DFT results

Within r2SCAN meta-GGA, Sr3ScRhO6 (strontium scandium rhodium oxide) in R-3c (absolute temperature 300 K) is found to have a median mean free path of heat-carrying phonons of 22 nm, a median speed of heat-carrying phonons of 3.3 km/s and a thermal-conductivity-weighted median phonon lifetime of 6.8 ps.